Calculations on Cs2Pd(SO4)2 (P-1) with r2SCAN yield a field gradient Vzz (Cs) of -6.73 ×10²¹ V/m², a field gradient's asymmetry (Cs) of 0.97, a quadrupole coupling size (Cs) of 0.558 MHz, a highest NQR line (Cs) of 0.107 MHz, a field gradient Vzz (S) of -2.98 ×10²¹ V/m² and a field gradient's asymmetry (S) of 0.75.
Calculations on ordered Ba0.5Sr0.5Y2CuO5 (Pmc2_1) with r2SCAN+U yield a field gradient Vzz (Ba) of 12.8 ×10²¹ V/m², a field gradient's asymmetry (Ba) of 0.04, a quadrupole coupling size (Ba) of 72.9 MHz, a highest NQR line (Ba) of 36.5 MHz, a field gradient Vzz (Sr) of 6.61 ×10²¹ V/m² and a field gradient's asymmetry (Sr) of 0.61.
With r2SCAN, we obtain for Au7Zn2Al2 (Imm2) a field gradient Vzz (Al) of 1.30 ×10²¹ V/m², a field gradient's asymmetry (Al) of 0.34, a quadrupole coupling size (Al) of 4.61 MHz and a highest NQR line (Al) of 1.35 MHz.
With r2SCAN, we obtain for Zr5Ge3B (P63/mcm) a field gradient Vzz (Ge) of -7.66 ×10²¹ V/m², a field gradient's asymmetry (Ge) of 0.99, a quadrupole coupling size (Ge) of 36.3 MHz, a highest NQR line (Ge) of 5.54 MHz, a field gradient Vzz (B) of 0.58 ×10²¹ V/m² and a field gradient's asymmetry (B) of 0.00.
With r2SCAN, we obtain for ScCuIn2 (I4/mmm) a field gradient Vzz (Sc) of 0.57 ×10²¹ V/m², a field gradient's asymmetry (Sc) of 0.00, a quadrupole coupling size (Sc) of 3.02 MHz, a highest NQR line (Sc) of 0.647 MHz, a field gradient Vzz (Cu) of 0.12 ×10²¹ V/m² and a field gradient's asymmetry (Cu) of 0.00.
With r2SCAN+rVV10, we obtain for Ba6N3Br2Cl (P-3m1) a field gradient Vzz (Br) of 5.02 ×10²¹ V/m², a field gradient's asymmetry (Br) of 0.00, a quadrupole coupling size (Br) of 37.5 MHz, a highest NQR line (Br) of 18.7 MHz, a field gradient Vzz (Cl) of 1.05 ×10²¹ V/m² and a field gradient's asymmetry (Cl) of 0.00.
Calculations on Zr2V2FeCo (Amm2) with r2SCAN yield a field gradient Vzz (Fe) of -1.08 ×10²¹ V/m², a field gradient's asymmetry (Fe) of 0.65, a field gradient Vzz (Co) of -1.99 ×10²¹ V/m², a field gradient's asymmetry (Co) of 0.70, a quadrupole coupling size (Co) of 20.3 MHz and a highest NQR line (Co) of 4.11 MHz.
Calculations on Gd2RuAl3 (P6_3/mmc) with r2SCAN yield a field gradient Vzz (Gd) of 9.13 ×10²¹ V/m², a field gradient's asymmetry (Gd) of 0.00, a quadrupole coupling size (Gd) of 280 MHz, a highest NQR line (Gd) of 140 MHz, a field gradient Vzz (Ru) of 0.75 ×10²¹ V/m² and a field gradient's asymmetry (Ru) of 0.00.
With r2SCAN, we obtain for ordered CaGa0.8Al0.2 (P4/mmm) a field gradient Vzz (Al) of 0.01 ×10²¹ V/m².
Calculations on SrAg5Sn2 (Immm) with r2SCAN yield a field gradient Vzz (Sr) of -2.40 ×10²¹ V/m², a field gradient's asymmetry (Sr) of 0.38, a quadrupole coupling size (Sr) of 17.7 MHz, a highest NQR line (Sr) of 2.91 MHz, a field gradient Vzz (Sn) of -7.58 ×10²¹ V/m² and a field gradient's asymmetry (Sn) of 0.42.
Calculations on Zr5TiAl3 (P6_3/mcm) with r2SCAN yield a field gradient Vzz (Ti) of -1.14 ×10²¹ V/m², a field gradient's asymmetry (Ti) of 0.01, a quadrupole coupling size (Ti) of 6.84 MHz, a highest NQR line (Ti) of 1.47 MHz, a field gradient Vzz (Al) of -1.08 ×10²¹ V/m² and a field gradient's asymmetry (Al) of 0.11.
With r2SCAN, we obtain for Sc2ZrOs3Si3 (Amm2) a field gradient Vzz (Sc) of -1.36 ×10²¹ V/m², a field gradient's asymmetry (Sc) of 0.94, a quadrupole coupling size (Sc) of 7.21 MHz, a highest NQR line (Sc) of 1.40 MHz, a field gradient Vzz (Zr) of -2.58 ×10²¹ V/m² and a field gradient's asymmetry (Zr) of 0.82.
Calculations on CaPt6Ga4 (P-6m2) with r2SCAN yield a field gradient Vzz (Ca) of -1.86 ×10²¹ V/m², a field gradient's asymmetry (Ca) of 0.00, a quadrupole coupling size (Ca) of 1.83 MHz and a highest NQR line (Ca) of 0.392 MHz.
With r2SCAN, we obtain for KBa3IrO6 (R-3c) a field gradient Vzz (K) of -7.27 ×10²¹ V/m², a field gradient's asymmetry (K) of 0.00, a quadrupole coupling size (K) of 10.6 MHz, a highest NQR line (K) of 5.30 MHz, a field gradient Vzz (Ba) of -18.5 ×10²¹ V/m² and a field gradient's asymmetry (Ba) of 0.15.
Calculations on DyGa (Cmcm) with r2SCAN yield a field gradient Vzz (Ga) of 3.38 ×10²¹ V/m², a field gradient's asymmetry (Ga) of 0.94, a quadrupole coupling size (Ga) of 14.0 MHz and a highest NQR line (Ga) of 7.95 MHz.
Calculations on RbHg2 (Imma) with r2SCAN yield a field gradient Vzz (Rb) of 1.04 ×10²¹ V/m², a field gradient's asymmetry (Rb) of 0.35, a quadrupole coupling size (Rb) of 3.36 MHz and a highest NQR line (Rb) of 1.71 MHz.
With r2SCAN+rVV10, we obtain for CaAgBiTe3 (P21/m) a field gradient Vzz (Bi) of -11.6 ×10²¹ V/m², a field gradient's asymmetry (Bi) of 0.56, a quadrupole coupling size (Bi) of 118 MHz and a highest NQR line (Bi) of 19.2 MHz.
With r2SCAN, we obtain for NdCo4B (P6/mmm) a field gradient Vzz (B) of -0.39 ×10²¹ V/m², a field gradient's asymmetry (B) of 0.58, a quadrupole coupling size (B) of 0.385 MHz and a highest NQR line (B) of 0.203 MHz.
Calculations on CsCaScF6 (Imma) with r2SCAN yield a field gradient Vzz (Cs) of -1.54 ×10²¹ V/m², a field gradient's asymmetry (Cs) of 0.14, a quadrupole coupling size (Cs) of 0.128 MHz, a highest NQR line (Cs) of 0.027 MHz, a field gradient Vzz (Ca) of 2.77 ×10²¹ V/m² and a field gradient's asymmetry (Ca) of 0.61.
With r2SCAN+U+rVV10, we obtain for C14H26MnO20S2 (P-1) a field gradient Vzz (Mn) of 1.83 ×10²¹ V/m², a field gradient's asymmetry (Mn) of 0.79, a quadrupole coupling size (Mn) of 14.6 MHz, a highest NQR line (Mn) of 4.00 MHz, a field gradient Vzz (S) of -2.04 ×10²¹ V/m² and a field gradient's asymmetry (S) of 0.72.
Calculations on AgInSiS4 (I-4) with r2SCAN yield a field gradient Vzz (Si) of 1.03 ×10²¹ V/m², a field gradient's asymmetry (Si) of 0.00, a field gradient Vzz (S) of -10.7 ×10²¹ V/m², a field gradient's asymmetry (S) of 0.79, a quadrupole coupling size (S) of 18.0 MHz and a highest NQR line (S) of 9.89 MHz.
Calculations on Y2NiIr (Amm2) with r2SCAN yield a field gradient Vzz (Ni) of 3.04 ×10²¹ V/m², a field gradient's asymmetry (Ni) of 0.82, a quadrupole coupling size (Ni) of 11.9 MHz and a highest NQR line (Ni) of 6.58 MHz.
Calculations on RuRhPt2 (I-4m2) with r2SCAN yield a field gradient Vzz (Ru) of 0.78 ×10²¹ V/m², a field gradient's asymmetry (Ru) of 0.00, a quadrupole coupling size (Ru) of 8.73 MHz, a highest NQR line (Ru) of 2.62 MHz, a field gradient Vzz (Rh) of -0.19 ×10²¹ V/m² and a field gradient's asymmetry (Rh) of 0.00.
Calculations on Sr2InGa2 (C2/m) with r2SCAN yield a field gradient Vzz (In) of 3.25 ×10²¹ V/m², a field gradient's asymmetry (In) of 0.84, a quadrupole coupling size (In) of 60.8 MHz and a highest NQR line (In) of 9.52 MHz.
Calculations on BaPbI4 (C2/m) with r2SCAN+rVV10 yield a field gradient Vzz (Ba) of 3.70 ×10²¹ V/m², a field gradient's asymmetry (Ba) of 0.71, a quadrupole coupling size (Ba) of 21.1 MHz, a highest NQR line (Ba) of 11.4 MHz, a field gradient Vzz (Pb) of 4.64 ×10²¹ V/m² and a field gradient's asymmetry (Pb) of 0.86.
With r2SCAN, we obtain for Ti2FeNiIr2Al2 (P-4m2) a field gradient Vzz (Ni) of 0.07 ×10²¹ V/m², a field gradient's asymmetry (Ni) of 0.00, a quadrupole coupling size (Ni) of 0.263 MHz, a highest NQR line (Ni) of 0.131 MHz, a field gradient Vzz (Al) of 0.32 ×10²¹ V/m² and a field gradient's asymmetry (Al) of 0.88.
Calculations on SrTiF5 (C2/c) with r2SCAN+U yield a field gradient Vzz (Sr) of -5.24 ×10²¹ V/m², a field gradient's asymmetry (Sr) of 0.30, a quadrupole coupling size (Sr) of 38.6 MHz, a highest NQR line (Sr) of 6.39 MHz, a field gradient Vzz (Ti) of -3.81 ×10²¹ V/m² and a field gradient's asymmetry (Ti) of 0.21.
With r2SCAN, we obtain for Ca2Pd2In (Cmmm) a field gradient Vzz (Ca) of 2.05 ×10²¹ V/m², a field gradient's asymmetry (Ca) of 0.64, a quadrupole coupling size (Ca) of 2.03 MHz, a highest NQR line (Ca) of 0.415 MHz, a field gradient Vzz (Pd) of 8.73 ×10²¹ V/m² and a field gradient's asymmetry (Pd) of 0.78.
With r2SCAN+rVV10, we obtain for RbHg2UCl6 (P-3m1) a field gradient Vzz (Rb) of -4.86 ×10²¹ V/m², a field gradient's asymmetry (Rb) of 0.00, a quadrupole coupling size (Rb) of 15.7 MHz, a highest NQR line (Rb) of 7.84 MHz, a field gradient Vzz (Cl) of 4.61 ×10²¹ V/m² and a field gradient's asymmetry (Cl) of 0.18.
Calculations on Sr2MgMoO6 (C2/m) with r2SCAN yield a field gradient Vzz (Sr) of -2.11 ×10²¹ V/m², a field gradient's asymmetry (Sr) of 0.51, a quadrupole coupling size (Sr) of 15.6 MHz, a highest NQR line (Sr) of 2.54 MHz, a field gradient Vzz (Mg) of 0.107 ×10²¹ V/m² and a field gradient's asymmetry (Mg) of 0.59.
Calculations on TiV2Mn3 (P4/mmm) with r2SCAN yield a field gradient Vzz (Ti) of -0.31 ×10²¹ V/m², a field gradient's asymmetry (Ti) of 0.00, a quadrupole coupling size (Ti) of 1.84 MHz, a highest NQR line (Ti) of 0.395 MHz, a field gradient Vzz (V) of -0.25 ×10²¹ V/m² and a field gradient's asymmetry (V) of 0.00.
With r2SCAN, we obtain for Ag3IrCl2F6 (C2/m) a field gradient Vzz (Cl) of 9.50 ×10²¹ V/m², a field gradient's asymmetry (Cl) of 0.89, a quadrupole coupling size (Cl) of 18.8 MHz and a highest NQR line (Cl) of 10.6 MHz.